First-principles data

Compound & Symmetry & Functional & Remark & Result \\
\hline
Cs$_2$AgVS$_4$ (cesium silver vanadium sulfide) & Fddd & r2SCAN+rVV10 & - & unit-cell volume 1940 Å³; number of formula units Z 8; volume per atom 30.31 Å³ \\
YScGaN$_3$ (yttrium scandium gallium nitride) & Pm & MACE-MPA-0 (machine-learned potential) & - & unit cell volume 148.8 Å³; number of atoms in the cell 12 \\
intermetallic Pd$_2$Fe$_3$Co$_2$ & Imm2 & DFT (r2SCAN) & doubtful: it relaxed to a cell whose proportions differ from the given one's by over 8% & unit cell volume (Z = 2) 178.6 Å³ \\
BaWON$_2$ & Cmc2$_1$ & DFT (r2SCAN) & - & cell volume V 640.8 Å³; number of atoms in the cell 40 \\
SiI4 & Pa-3 & BLYP & it relaxed far from the starting structure & unit cell volume (40 atoms) 10790 Å³; volume per atom 269.8 Å³ \\
orthorhombic lithium magnesium nitride & - & optB86b-vdW & - & unit-cell volume (Z = 4) 125.2 Å³ \\
BiAt$_3$ & R-3 & HSE06+D3(BJ) & - & conventional cell volume (hexagonal axes) 1007 Å³; number of formula units Z 6; volume per atom 41.95 Å³ \\
TaNb$_3$P$_4$ (tantalum niobium phosphide) & C2 & DFT (PBEsol) & - & volume of the unit cell 248.5 Å³; number of atoms in the cell 16 \\